r²SCAN gives tetragonal Al₆Cu₂RhPt₃ (I4mm) (biaxially strained by +2% in the (001) plane) an ε_⊥ (normal to the (001) plane) of -2.201 %. r²SCAN gives tetragonal Ni₃Nb₂Mg (P4/mmm) (biaxially strained by -0.8% in the (001) plane) an ε_⊥ (normal to the (001) plane) of 0.842 %. r²SCAN predicts that tetragonal Al₅Ni₃PtCo (I4mm) (biaxially strained by +3% in the (001) plane) has an ε_⊥ (normal to the (001) plane) of -4.743 %. r²SCAN predicts that Hg4ZnSeTe4 (I-4m2) (-1% biaxial strain in the (001) plane) has an ε_⊥ (normal to the (001) plane) of 1.341 %. r²SCAN gives tetragonal AgCrZr₂ (P4/mmm) (biaxially strained by -1% in the (001) plane) an ε_⊥ (normal to the (001) plane) of 1.522 %. GGA-PBEsol predicts that EuCo4P3 (P4/mmm) (-2% biaxial strain in the (001) plane) has an ε_⊥ (normal to the (001) plane) of 2.718 %.